Computed values

Compound, Space group, Theory, Calculated Eg (with SOC) [eV]
LaRhPtAl2, "P4/nmm, No. 129", r²SCAN, 0.00
Y3NiSn2, "Pnma, No. 62", r²SCAN, 0.00
Ta2PdSe7, C2/m, HSE, 0.00
Ta2IrAl3, "P63/mmc, No. 194", r²SCAN, 0.00
Au3Sn2, "Fdd2, No. 43", r²SCAN, 0.00
Ca4Au3Al, "Pmm2, No. 25", r²SCAN, 0.00
Ni8Pt3Ga, "Cm, No. 8", r²SCAN, 0.00
SnBi, "C2/m, No. 12", r2SCAN+rVV10, 0.00